First-principles data

PBEsol gives Ba2BiNbO6 [I4/m] a cell volume (20 atoms) of 309.3 Å³ and a volume per atom of 15.47 Å³.
PET-OMat-S (machine-learned potential) predicts that orthorhombic B3P2Sb [Imm2, orthorhombic] has a volume of the unit cell of 163.7 Å³ and a number of formula units Z of 2.
r2SCAN+rVV10 predicts that CSe2 [P42/mnm] has a cell volume of 180.3 Å³ and a number of formula units Z of 2.
r2SCAN gives ZrTiSi2 [Pmc21] a volume of the conventional unit cell of 260.3 Å³ and a number of atoms in the cell of 16.
PBEsol predicts that hexagonal ReCoGe [P-62m, hexagonal] has a unit cell volume of 114.5 Å³ and a number of formula units Z of 3.
PBEsol predicts that rhombohedral Mn3Fe4 [R-3m, rhombohedral] has a volume of the unit cell (hexagonal axes, 21 atoms) of 225.1 Å³.
r2SCAN+D3(BJ) predicts that trigonal ScSiSe3 [P-31m, trigonal] has a cell volume (10 atoms) of 242.6 Å³.
PBE+D3(BJ) predicts that monoclinic W3MoTe8 [Pm, monoclinic] has a volume of the unit cell of 295.2 Å³ and a number of formula units Z of 1.